At the r²SCAN level, CuGeIrS4 (No. 74) shows a conventional cell volume (28 atoms) of 486.9 Å³.
According to GGA-PBEsol, Tl2AlInSe4 (No. 121) has a volume of the unit cell of 418.2 Å³, a number of atoms in the cell of 16 and a volume per atom of 26.14 Å³.
At the MACE-MPA-0 (machine-learned potential) level, Cs2Fe2Cl3I3 (No. 8) (remark: doubtful: it relaxed to a cell whose proportions differ from the given one's by over 8%) shows a conventional cell volume of 771.6 Å³ and a number of atoms in the cell of 20.
According to r²SCAN, LaSc4Ag5 (No. 123) has a cell volume of 212.1 Å³ and a number of atoms in the cell of 10.
According to PET-OMAD-S+D3(BJ) (machine-learned potential), LiLaNI (No. 160) has a cell volume V (hexagonal axes) of 267.2 Å³ and a number of formula units Z of 3.
According to r²SCAN, RbY(TeO3)2 (No. 62) has a unit cell volume (40 atoms) of 726.8 Å³ and a volume per atom of 18.17 Å³.
According to LDA, Pt2Ni2SiGe3 (No. 6) has a unit-cell volume of 114.0 Å³ and a number of formula units Z of 1.
At the SOGGA level, Ge3Sn2SeTe4 (No. 44) shows a unit-cell volume of 533.2 Å³ and a number of formula units Z of 2.
At the r²SCAN level, MnNi3Te3Se (No. 160) shows a volume of the unit cell (hexagonal axes) of 518.7 Å³ and a number of atoms in the cell of 24.
According to Stillinger-Weber (force field), Hg7S2Te5 (No. 160) has a unit cell volume (hexagonal axes, Z = 3) of 1300 Å³.
At the r²SCAN level, TaMoCSi (No. 160) shows a unit cell volume (hexagonal axes) of 162.7 Å³, a number of atoms in the cell of 12 and a volume per atom of 13.56 Å³.
At the r2SCAN+rVV10 level, CdZnSe2 (I-42d) shows a unit-cell volume (16 atoms) of 403.4 Å³.
At the LDA level, B3Sb2As (No. 44) shows a cell volume V of 191.8 Å³ and a number of formula units Z of 2.
According to r²SCAN, In7GaAs5Sb3 (No. 160) has a volume of the unit cell (hexagonal axes) of 1449 Å³, a number of formula units Z of 3 and a volume per atom of 30.19 Å³.
At the GGA-PBE level, Pb2HfSnO6 (P4/mmm) shows a cell volume of 141.8 Å³ and a number of atoms in the cell of 10.
According to r²SCAN, Nb2(PO4)3 (No. 60) has a unit cell volume (Z = 4) of 946.6 Å³.